Simulation summary

When NbAs (space group I41md) is calculated with r2SCAN+rVV10, the transmittance of daylight through a film 10 nm thick is 23 %, the plasmonic quality −ε1/ε2 at 633 nm is 0.00, the reflectance at 633 nm is 51 % and the contrast of the reflectance between polarisations at 633 nm is 2 points.